r2SCAN+rVV10 run on BaAg2SbTe4 [I222, No. 23] finished: energy above the convex hull = 119 meV/atom, atomisation energy per atom = 3.17 eV/atom, density of states at the Fermi energy = 0.51 per eV per atom, band value of the electronic specific heat coefficient = 9.60 mJ/(mol K²), mass per unit volume = 6.10 g/cc, spin-orbit-corrected formation energy per atom = -0.494 eV/atom